r²SCAN shifted to the HSE06 gap predicts that triclinic K₃Cu₂HP₄O₁₄ (space group P1̄) has a n(0) of 1.58, an optical dielectric constant of 2.48, an index of refraction n for 589 nm light of 1.59, a long-wavelength birefringence of 0.098, a Δn at 589 nm of 0.112 and a νd of 48.
r²SCAN shifted to the HSE06 gap gives Pb2TeO5 (space group C2/c) a n(0) of 2.25, an optical dielectric constant of 5.07, an index of refraction n for 589 nm light of 2.34, a long-wavelength birefringence of 0.074, a Δn at 589 nm of 0.087 and a νd of 18.
r²SCAN+rVV10 shifted to the HSE06 gap predicts that triclinic Na₂CuHgBr₆ (space group P1) has a n(0) of 2.03, an optical dielectric constant of 4.11, an index of refraction n for 589 nm light of 2.21, a long-wavelength birefringence of 0.160, a Δn at 589 nm of 0.301 and an E_onset (direct absorption, α = 1/μm) of 2.05 eV.
r²SCAN+rVV10 shifted to the HSE06 gap predicts that monoclinic C₉H₉N₃O₅ (space group P2₁) has a n(0) of 1.82, an optical dielectric constant of 3.31, an index of refraction n for 589 nm light of 1.89, a long-wavelength birefringence of 0.331, a Δn at 589 nm of 0.384 and a νd of 13.